DFT results

HSE06 + spin-orbit coupling gives electron transport in Sr(OH)Cl·4H₂O [P1̄] a Seebeck coefficient (1e+18 cm⁻³ doping, 900 K) of -550 μV K⁻¹, a Seebeck coefficient (1e+19 cm⁻³ doping, 900 K) of -353 μV K⁻¹ and a Seebeck coefficient (1e+20 cm⁻³ doping, 900 K) of -169 μV K⁻¹. r²SCAN+U+rVV10 gives KPbMnCl₅ (potassium lead manganese chloride) [C2/c] an electric field gradient V_zz at K of 2.11 ×10²¹ V/m², a η_Q(K) of 0.19, an absolute value of the nuclear quadrupole coupling constant of potassium of 3.07 MHz, a maximum potassium nuclear quadrupole resonance (NQR) frequency of 1.54 MHz, an electric field gradient V_zz at Pb of -18.9 ×10²¹ V/m² and a η_Q(Pb) of 0.20. r²SCAN+rVV10 predicts that intermetallic Ba₆RuSn₂(111) surface [Fm3̄m] has an E_surf of 0.40 J m-2. MGGAC gives intermetallic GdPd₂In₃ [P6/mmm] a magnetic moment per atom of 1.23 μB per atom.